With r²SCAN, harmonic, at constant volume, we obtain for Hf2Te [C2/m] a harmonic heat capacity at 298 K by r2SCAN of 72.6 J/(mol K).

With PBEsol+DMFT, we obtain for FeCoAs [P-62m] an electronic heat capacity coefficient γ of 40.74 mJ/(mol K²).

Calculations on Pr3HfAs2F7 [P63cm] with a learned potential, harmonic, on a structure that the potential relaxed and DFT didn't yield a ratio of the lowest phonon gap's upper edge to its lower (1 if there is no gap) by a learned potential of 1, a zero-point energy by a learned potential of 41.0 meV per atom and a vibrational entropy at 298 K by a learned potential of 376 J/(mol K).

With r2SCAN, we obtain for KNaCuSi4O10 [P-1] an isochoric heat capacity (50 K) of 53 J/(mol K), an isochoric heat capacity (100 K) of 126 J/(mol K), an isochoric heat capacity (200 K) of 224 J/(mol K), an isochoric heat capacity (298 K) of 284 J/(mol K), an isochoric heat capacity (600 K) of 369 J/(mol K) and an isochoric heat capacity (1000 K) of 401 J/(mol K).

With PBEsol, we obtain for TiW3 [Fm-3m] a lowest optical phonon at the zone centre (negative if imaginary) of 160.6 cm⁻¹, a mean linear thermal expansion coefficient at 300 K of 5.358 10⁻⁶/K, a mean Grüneisen parameter at 300 K of 1.685, a heat capacity at constant pressure at 300 K of 96.08 J/(mol K) and an entropy at 298.15 K of 126.28 J/(mol K).

With r2SCAN, we obtain for La12Ni6Ge [Im-3] an energy above hull of 26 meV/atom, a cohesive energy of 4.44 eV/atom, a states at Fermi level of 1.06 per eV per atom, an unenhanced Sommerfeld coefficient of 47.5 mJ/(mol K²) and a density of 6.64 g/cm³.

With PBEsol+DMFT, we obtain for PtNiGe2 [P21/m] an electronic heat capacity coefficient γ of 3.924 mJ/(mol K²).

Calculations on V5Si3 [I4/mcm] with r2SCAN yield an energy above hull of 35 meV/atom, a cohesive energy of 5.26 eV/atom, a states at Fermi level of 0.51 per eV per atom, an unenhanced Sommerfeld coefficient of 9.68 mJ/(mol K²) and a density of 5.41 g/cm³. In the lab, V5Si3 (I4/mcm) shows a density of 5.3 g/cm³ (D8m).

Calculations on Sr2NiTeO6 [P21/c] with r²SCAN+U yield an isochoric heat capacity (50 K) of 36 J/(mol K), an isochoric heat capacity (100 K) of 94 J/(mol K), an isochoric heat capacity (200 K) of 164 J/(mol K), an isochoric heat capacity (298 K) of 198 J/(mol K), an isochoric heat capacity (600 K) of 234 J/(mol K) and an isochoric heat capacity (1000 K) of 243 J/(mol K).

With r²SCAN+rVV10, we obtain for amorphous Hf59Nb23Al18 oxide (remark: a learned potential made the glass) a vibrational entropy at 300 K of 2.24 k_B per atom and a zero-point energy of 72.6 meV/atom.

With r2SCAN, we obtain for CaPt2AlGe [P4/nmm] an energy above hull of 41 meV/atom, a cohesive energy of 5.17 eV/atom, a states at Fermi level of 0.56 per eV per atom, an unenhanced Sommerfeld coefficient of 6.55 mJ/(mol K²), a density of 9.51 g/cm³ and a formation energy with spin-orbit coupling of -0.974 eV/atom.

With r2SCAN, we obtain for Mg2Pd3Sn2 [R3m] an energy above hull of 0.0 meV/atom, a cohesive energy of 3.82 eV/atom, a states at Fermi level of 0.37 per eV per atom, an unenhanced Sommerfeld coefficient of 6.16 mJ/(mol K²), a density of 7.80 g/cm³ and a formation energy with spin-orbit coupling of -0.635 eV/atom.

Calculations on MoCrCo [Imma] with r2SCAN yield an energy above hull of 171 meV/atom, a cohesive energy of 4.44 eV/atom, a states at Fermi level of 0.65 per eV per atom, an unenhanced Sommerfeld coefficient of 4.62 mJ/(mol K²) and a density of 9.17 g/cm³.

Calculations on Zr2Ni4GaSb [P-3m1] (+1% uniaxial strain along [1-100]) with PBEsol+DMFT yield an electronic heat capacity coefficient γ of 12.432 mJ/(mol K²).

With PBEsol+DMFT, we obtain for TiZrCN [R3m] (uniaxial strain ∥ [1-100]: -1.6%) an electronic heat capacity coefficient γ of 3.168 mJ/(mol K²).

With r2SCAN, we obtain for calcium metavanadate (CaV2O6) [C2/m] a vibrational entropy (50 K) of 13.5 J/(mol K), a vibrational entropy (100 K) of 46.8 J/(mol K), a vibrational entropy (200 K) of 117.0 J/(mol K), a vibrational entropy (298 K) of 175.5 J/(mol K), a vibrational entropy (600 K) of 305.1 J/(mol K) and a vibrational entropy (1000 K) of 412.2 J/(mol K). Experiment gives it a standard entropy of 179.2 J/(mol K) (298 K).